CsFeF$_6$ (R$\bar{3}$m)
functional: MACE-MPA-0+D3(BJ) (machine-learned potential)
remark: doubtful: it relaxed to a cell whose proportions differ from the given one's by over 8%
cell volume V (hexagonal axes, Z = 3): 454.3 Å³
volume per atom: 18.93 Å³

La3ZnCd2Ga9 (F222)
functional: BEEF-vdW
unit cell volume: 1307 Å³
number of formula units Z: 4
volume per atom: 21.79 Å³

V$_3$Ta$_2$Al (P4/mmm)
functional: r2SCAN
conventional cell volume (Z = 1): 91.42 Å³

CsGdHgSe$_3$ (Cmcm)
functional: revPBE
cell volume V (Z = 4): 842.9 Å³

CaBiO2Cl (Cmcm)
functional: LDA
unit cell volume: 348.6 Å³
number of formula units Z: 4
volume per atom: 17.43 Å³

Hg3CdS2Se2 (Cmm2)
functional: Stillinger-Weber (force field)
cell volume V: 423.9 Å³
number of formula units Z: 2
volume per atom: 26.49 Å³

Cd5Mn3Cl16 (Cm)
functional: r2SCAN+U+rVV10
cell volume V (48 atoms): 1160 Å³

BaSrCd2Hg2 (Imm2)
functional: PET-OMAD-S (machine-learned potential)
unit cell volume: 329.6 Å³
number of atoms in the cell: 12
volume per atom: 27.46 Å³